Calculated properties

Q: What does r²SCAN shifted to the HSE06 gap give for MgCu2SiSe4 in Pmn21, orthorhombic?
A: The theoretical onset–gap separation (E_onset − E_gap) is 0.19 eV, the photon energy at which the direct absorption coefficient reaches 10 μm⁻¹ is 3.28 eV, the α_direct at λ = 589 nm is 0.12 per μm and the photovoltaic efficiency limit of a 0.5 μm film from direct optical transitions is 16.2 %.

Q: What does r²SCAN + spin-orbit coupling give for free holes in Bi2ZnBa2 in Ibam, orthorhombic (remark: The undoped crystal's own electrons and holes change the coefficient by 10 μV/K or more up to 10²⁰ per cm³ at 300 K, up to 10²⁰ at 600 K and up to 10²⁰ at 900 K, and the second set's often at heavier doping and lower temperature too. Those values hang on the overlap, and on giving electrons and holes the same relaxation time. r2SCAN can close a real gap. HSE06 gives these bands no gap)?
A: The Seebeck coefficient at 600 K and a carrier concentration of 1e+18 cm⁻³ is 20 μV K⁻¹, the Seebeck coefficient at 600 K and a carrier concentration of 1e+19 cm⁻³ is 24 μV K⁻¹, the Seebeck coefficient at 600 K and a carrier concentration of 1e+20 cm⁻³ is 58 μV K⁻¹ and the Seebeck coefficient at 600 K and a carrier concentration of 1e+21 cm⁻³ is 40 μV K⁻¹.

Q: What does DFT-r2SCAN give for Mn5W2VB2 in P4/mbm, tetragonal?
A: The V 3d PDOS per atom integrated over occupied states is 3.9, the occupied V 3d band centre relative to E_F is -2.50 eV, the W 5d PDOS per atom integrated over occupied states is 4.9, the occupied W 5d band centre relative to E_F is -3.35 eV, the Mn 3d PDOS per atom integrated over occupied states is 5.9 and the occupied Mn 3d band centre relative to E_F is -2.41 eV.

Q: What does r²SCAN with HSE06 band edges give for an O self-interstitial in TaAlO4 in C2/m, monoclinic (remark: further charges may be stable)?
A: The N_unpaired (q = +2) is 0.00, the N_unpaired (q = +1) is 1, the N_unpaired (q = 0) is 0.00 and the N_unpaired (q = -2) is 0.00.